r2SCAN gives Ca5Au2In in I4/mcm an EFG V_zz (In) of 1.99 ×10²¹ V/m², a (V_xx − V_yy)/V_zz at the In site of 0.00, a modulus of the indium nuclear quadrupole coupling e²Qq/h of 37.1 MHz and a maximum indium nuclear quadrupole resonance (NQR) frequency of 6.18 MHz.
r2SCAN predicts that hexagonal SnInBa in P6_3/mmc has an EFG V_zz (In) of 5.88 ×10²¹ V/m², a (V_xx − V_yy)/V_zz at the In site of 0.00, a modulus of the indium nuclear quadrupole coupling e²Qq/h of 110 MHz, a maximum indium nuclear quadrupole resonance (NQR) frequency of 18.3 MHz, an EFG V_zz (Sn) of -9.15 ×10²¹ V/m² and a (V_xx − V_yy)/V_zz at the Sn site of 0.00.
r2SCAN predicts that orthorhombic Zn3Pd4Ca2 in Cmce has an EFG V_zz (Ca) of -0.60 ×10²¹ V/m², a (V_xx − V_yy)/V_zz at the Ca site of 0.86, a modulus of the calcium nuclear quadrupole coupling e²Qq/h of 0.591 MHz and a maximum calcium nuclear quadrupole resonance (NQR) frequency of 0.117 MHz.
r2SCAN gives tetragonal NiFeHf2 in P4/mmm an EFG V_zz (Hf) of 3.01 ×10²¹ V/m², a (V_xx − V_yy)/V_zz at the Hf site of 0.00, a modulus of the hafnium nuclear quadrupole coupling e²Qq/h of 245 MHz, a maximum hafnium nuclear quadrupole resonance (NQR) frequency of 52.5 MHz, an EFG V_zz (Fe) of 1.08 ×10²¹ V/m² and a (V_xx − V_yy)/V_zz at the Fe site of 0.00.
r2SCAN gives NbIr2Cu in I4/mmm an EFG V_zz (Nb) of -3.99 ×10²¹ V/m², a (V_xx − V_yy)/V_zz at the Nb site of 0.00, a modulus of the niobium nuclear quadrupole coupling e²Qq/h of 30.9 MHz, a maximum niobium nuclear quadrupole resonance (NQR) frequency of 5.15 MHz, an EFG V_zz (Cu) of -2.15 ×10²¹ V/m² and a (V_xx − V_yy)/V_zz at the Cu site of 0.00.
r2SCAN+rVV10 gives Tl2PdBr2Cl2 in Cmmm an EFG V_zz (Cl) of 15.6 ×10²¹ V/m², a (V_xx − V_yy)/V_zz at the Cl site of 0.15, a modulus of the chlorine nuclear quadrupole coupling e²Qq/h of 30.9 MHz and a maximum chlorine nuclear quadrupole resonance (NQR) frequency of 15.5 MHz.
r2SCAN gives Y2FeIrSi2 in P-4m2 an EFG V_zz (Y) of -1.58 ×10²¹ V/m² and a (V_xx − V_yy)/V_zz at the Y site of 0.51.
r2SCAN gives MgZr3Al in Cmcm an EFG V_zz (Mg) of -1.43 ×10²¹ V/m², a (V_xx − V_yy)/V_zz at the Mg site of 0.94, a modulus of the magnesium nuclear quadrupole coupling e²Qq/h of 6.86 MHz, a maximum magnesium nuclear quadrupole resonance (NQR) frequency of 1.83 MHz, an EFG V_zz (Al) of 1.28 ×10²¹ V/m² and a (V_xx − V_yy)/V_zz at the Al site of 0.77.
r2SCAN predicts that LaAuZnAl2 in I-4m2 has an EFG V_zz (La) of 2.57 ×10²¹ V/m², a (V_xx − V_yy)/V_zz at the La site of 0.00, a modulus of the lanthanum nuclear quadrupole coupling e²Qq/h of 12.8 MHz, a maximum lanthanum nuclear quadrupole resonance (NQR) frequency of 2.74 MHz, an EFG V_zz (Zn) of -3.49 ×10²¹ V/m² and a (V_xx − V_yy)/V_zz at the Zn site of 0.00.
r2SCAN gives tetragonal Al2ScY2 in P4/mbm an EFG V_zz (Y) of 3.72 ×10²¹ V/m², a (V_xx − V_yy)/V_zz at the Y site of 0.71, an EFG V_zz (Sc) of 3.30 ×10²¹ V/m², a (V_xx − V_yy)/V_zz at the Sc site of 0.00, a modulus of the scandium nuclear quadrupole coupling e²Qq/h of 17.5 MHz and a maximum scandium nuclear quadrupole resonance (NQR) frequency of 3.76 MHz.
r2SCAN predicts that monoclinic AgCu2Pd8 in C2/m has an EFG V_zz (Cu) of -0.61 ×10²¹ V/m², a (V_xx − V_yy)/V_zz at the Cu site of 0.65, a modulus of the copper nuclear quadrupole coupling e²Qq/h of 3.22 MHz, a maximum copper nuclear quadrupole resonance (NQR) frequency of 1.72 MHz, an EFG V_zz (Ag) of -0.90 ×10²¹ V/m² and a (V_xx − V_yy)/V_zz at the Ag site of 0.39.
r2SCAN gives cubic dilithium tetrachlorozincate in Fd-3m an EFG V_zz (Li) of 0.051 ×10²¹ V/m², a (V_xx − V_yy)/V_zz at the Li site of 0.00, a modulus of the lithium nuclear quadrupole coupling e²Qq/h of 0.049 MHz, a maximum lithium nuclear quadrupole resonance (NQR) frequency of 0.025 MHz, an EFG V_zz (Zn) of 0.00 ×10²¹ V/m² and an EFG V_zz (Cl) of 11.7 ×10²¹ V/m².
r2SCAN predicts that hexagonal AgEuAs in P6_3/mmc has an EFG V_zz (Eu) of 0.46 ×10²¹ V/m², a (V_xx − V_yy)/V_zz at the Eu site of 0.00, a modulus of the europium nuclear quadrupole coupling e²Qq/h of 10.1 MHz, a maximum europium nuclear quadrupole resonance (NQR) frequency of 3.03 MHz, an EFG V_zz (Ag) of 17.0 ×10²¹ V/m² and a (V_xx − V_yy)/V_zz at the Ag site of 0.00.
r2SCAN+rVV10 predicts that triclinic Ag2RbIBr6 in P1 has an EFG V_zz (Rb) of -3.20 ×10²¹ V/m², a (V_xx − V_yy)/V_zz at the Rb site of 0.67, a modulus of the rubidium nuclear quadrupole coupling e²Qq/h of 10.3 MHz, a maximum rubidium nuclear quadrupole resonance (NQR) frequency of 5.54 MHz, an EFG V_zz (I) of -145 ×10²¹ V/m² and a (V_xx − V_yy)/V_zz at the I site of 0.11.
r2SCAN+rVV10 gives AgAuH2F8 in C2/m an EFG V_zz (Ag) of 6.17 ×10²¹ V/m², a (V_xx − V_yy)/V_zz at the Ag site of 0.78, an EFG V_zz (H) of 3.78 ×10²¹ V/m², a (V_xx − V_yy)/V_zz at the H site of 0.01, a modulus of the hydrogen nuclear quadrupole coupling e²Qq/h of 0.261 MHz and a maximum hydrogen nuclear quadrupole resonance (NQR) frequency of 0.197 MHz.
r2SCAN+U gives orthorhombic MnMg14CaO16 in Pmmm an EFG V_zz (Ca) of -3.40 ×10²¹ V/m², a (V_xx − V_yy)/V_zz at the Ca site of 0.61, a modulus of the calcium nuclear quadrupole coupling e²Qq/h of 3.35 MHz, a maximum calcium nuclear quadrupole resonance (NQR) frequency of 0.690 MHz, an EFG V_zz (Mn) of -4.52 ×10²¹ V/m² and a (V_xx − V_yy)/V_zz at the Mn site of 0.80.